First-principles data

| Crystal | Symmetry | Functional | Result |
|---|---|---|---|
| orthorhombic Pd6ScY5 | Immm | r2SCAN | shortest Sc–Pd bond length 2.88 angstrom; shortest Y–Pd bond length 2.94 angstrom |
| triclinic ordered GeSe0.75S0.25 | P-1 | r²SCAN+rVV10 | distance to the convex hull 31 meV/atom; E_coh per atom 3.65 eV atom⁻¹; density ρ 5.04 g cm⁻³ |